{"compound": "trigonal BaBe₂(PO₄)₂", "space_group": "P3̄m1, No. 164", "method": "r2SCAN", "avg. Bader charge (Ba) [e]": 1.72, "avg. Bader charge (Be) [e]": 1.78, "avg. Bader charge (P) [e]": 3.91, "avg. Bader charge (O) [e]": -1.64}
{"compound": "KAuUTe3", "space_group": "Cmcm", "method": "r²SCAN+rVV10", "maximum local spin magnetic moment μ_spin within a sphere [Bohr magnetons]": 2.20, "energy by which the best altermagnetic configuration is favored over the best non-altermagnetic one [meV per magnetic atom]": -15}
{"compound": "corundum (Al₂O₃)", "system": "Oᵢ center", "method": "HSE06", "E(+/0) - E_VBM [eV]": 1.23, "E_CBM - E(+/0) [eV]": 6.88, "E(0/2-) - E_VBM [eV]": 4.26, "E_CBM - E(0/2-) [eV]": 3.84}
{"compound": "monoclinic ordered Mo₀.₅W₀.₅Se₁.₇₅S₀.₂₅", "space_group": "Cm, No. 8", "system": "-1.5% axial strain along [001] at fixed cross-section", "method": "r²SCAN+D3(BJ)", "lowest q = 0 optical phonon frequency ν_opt (minus sign if imaginary) [cm⁻¹]": 25.27}
{"compound": "Bi5SbSe3Te6", "space_group": "Cm", "method": "rev-vdW-DF2", "remark": "doubtful: the gap is so narrow that the bands may be inverted", "effective mass of electrons [m_e]": 0.10}
{"compound": "monoclinic Mg₂Hg₅STe₆", "space_group": "Cm, No. 8", "method": "PET-MAD-S 1.6 (machine-learned potential)", "Voigt–Reuss–Hill shear modulus [GPa]": 13.02, "Young's modulus (Voigt–Reuss–Hill average) [GPa]": 35.18, "Poisson's ratio (Hill)": 0.351, "longitudinal sound velocity vl (polycrystalline) [km s⁻¹]": 2.943, "transverse elastic wave velocity in the polycrystal [km s⁻¹]": 1.409, "Debye temperature from elastic constants [K]": 146.4}
{"compound": "As_Si substitutional impurity at the CoSi₂(110)∥Si(110) interface", "system": "1.59×10¹⁴/cm²", "method": "r2SCAN", "remark": "the contact is strongly strained; an idealized interface; this method failed its lab check", "dopant segregation energy (interface minus Si bulk) [eV]": -0.56, "E(solute at interface) − E(solute in bulk CoSi₂) [eV]": -0.71, "E(impurity in CoSi₂) − E(impurity in Si) [eV]": 0.15}
{"compound": "BaTi4O9", "space_group": "Pmmn", "system": "interstitial H", "method": "DD-RSH-CAM", "E(+/0) - E_VBM [eV]": 4.08, "E_CBM - E(+/0) [eV]": 1.59}
{"compound": "trigonal Ca₂Rh₁₂Si₇", "space_group": "P3̄, No. 147", "method": "r2SCAN", "plasma frequency [eV]": 2.82, "RMS Fermi velocity [×10⁵ m/s]": 3.28, "electrical resistivity times electron MFP [×10⁻¹⁶ Ω m²]": 21.3, "lowest Drude plasma frequency [eV]": 2.58, "max. plasma freq. [eV]": 3.25, "resistivity–mean free path product along the best axis [×10⁻¹⁶ Ω m²]": 15.6}
{"compound": "triclinic BaAu₂SiSe₃S", "space_group": "P1, No. 1", "method": "HSE06", "ion-clamped dielectric constant": 6.23, "optical refractive index": 2.50, "linear birefringence": 0.253, "R (below Eg)": 0.183, "electronic dipole polarizability [Å³ per formula unit]": 31.8}
{"compound": "pyrite FeS₂", "space_group": "Pa3̄, No. 205", "system": "CB electrons", "method": "r²SCAN+SOC", "remark": "The undoped crystal's own electrons and holes change the coefficient by 10 μV/K or more up to 10¹⁸ per cm³ at 900 K, and the second set's often at heavier doping and lower temperature too. Those values hang on the gap, and on giving electrons and holes the same relaxation time. r2SCAN usually makes a gap too narrow", "Seebeck coefficient α for a doping density of 1e+18/cm³ at room temperature [uV/K]": -387, "Seebeck coefficient α for a doping density of 1e+19/cm³ at room temperature [uV/K]": -198, "Seebeck coefficient α for a doping density of 1e+20/cm³ at room temperature [uV/K]": -63}
{"compound": "triclinic C₆H₂₂N₄O₁₆P₄Zn₄", "space_group": "P1̄, No. 2", "method": "r²SCAN+rVV10", "C11 [GPa]": 62.2, "C12 [GPa]": 33.1, "C13 [GPa]": 37.8, "C22 [GPa]": 70.8, "C23 [GPa]": 24.9, "C33 [GPa]": 110}
{"compound": "tetragonal Lu₂ZrO₅", "space_group": "I4̄m2, No. 119", "method": "r2SCAN", "ρ_calc [g/cm3]": 8.24, "energy above the lowest-energy combination of other phases [meV atom⁻¹]": 150, "cohesive energy per atom [eV atom⁻¹]": 7.25}
{"compound": "trigonal As₅P₃", "space_group": "P3m1, No. 156", "system": "+3% axial strain along [112̄0] at fixed cross-section", "method": "rVV10", "lowest q = 0 optical phonon frequency ν_opt (minus sign if imaginary) [cm⁻¹]": 78.78}
{"compound": "orthorhombic Ca₃Rh", "space_group": "Pnma, No. 62", "method": "LDA", "density of states within about 0.4 eV of the Fermi energy [states/eV per atom]": 0.552}
{"compound": "monoclinic SrAg₇FeV₇F₄₈", "space_group": "Cm, No. 8", "method": "r²SCANh", "theoretical band gap [eV]": 0.36}
{"compound": "monoclinic ordered Sn₀.₂₅Ge₀.₇₅Se", "space_group": "Pm, No. 6", "method": "r²SCAN+rVV10 and r²SCAN", "frequency of the most intense Raman mode [cm⁻¹]": 153, "strongest Raman peak area as % of total spectral area": 17, "scattering efficiency of the strongest Raman-active phonon [×10⁻⁹ per cm per sr]": 17000, "total Raman scattering efficiency S [×10⁻⁹ per cm per sr]": 100000, "average high-frequency dielectric constant ε∞": 13.53}
{"compound": "cubic hafnium carbide (100)/γ′-Cu₃Al(001) junction", "method": "r²SCAN+rVV10", "ideal work of separation (W_sep) [J/m2]": 2.43, "shortest interfacial contact distance [angstrom]": 1.98, "CPD [eV]": -0.35}
{"compound": "triclinic Zr₆PtO", "space_group": "P1̄, No. 2", "method": "r2SCAN", "C24 [GPa]": -17.5, "C25 [GPa]": 10.4, "C26 [GPa]": -5.2, "C34 [GPa]": 4.6, "C35 [GPa]": 2.8, "C36 [GPa]": 1.8}
{"compound": "triclinic KSn(SO₄)F", "space_group": "P1̄, No. 2", "system": "p-type conduction", "method": "HSE06+SOC", "Seebeck coefficient α for a doping density of 1e+18/cm³ at room temperature [uV/K]": 540, "Seebeck coefficient α for a doping density of 1e+19/cm³ at room temperature [uV/K]": 343, "Seebeck coefficient α for a doping density of 1e+20/cm³ at room temperature [uV/K]": 160, "Seebeck coefficient α for a doping density of 1e+21/cm³ at room temperature [uV/K]": 48}
{"compound": "rhombohedral Sr₃Ni₇B₂", "space_group": "R3̄m, No. 166", "method": "r2SCAN", "R at λ = 450 nm [%]": 45, "R at λ = 550 nm [%]": 52, "R at λ = 633 nm [%]": 55, "R at λ = 650 nm [%]": 56}
{"compound": "tetragonal HfTa₂Al₂", "space_group": "P4/mbm, No. 127", "method": "r2SCAN", "σ_abs/V for a small spherical nanoparticle in water at λ = 400–700 nm [μm²/μm³]": 13, "σ_abs/V for a small spherical nanoparticle in water at λ = 700–1350 nm [μm²/μm³]": 6.7}
{"compound": "trigonal NaLiZrF₆", "space_group": "P312, No. 149", "method": "AM05", "remark": "doubtful: it includes the strain energy of another functional's geometry", "formation energy referenced to the P3̄1m phases of Na₂ZrF₆ and Li₂ZrF₆ [meV atom⁻¹]": 13.16}
{"compound": "CsRhUSe3", "space_group": "Cmcm", "method": "r²SCAN+rVV10", "avg. Bader charge (Cs) [e]": 0.79, "avg. Bader charge (Rh) [e]": -0.13, "avg. Bader charge (U) [e]": 1.84, "avg. Bader charge (Se) [e]": -0.83}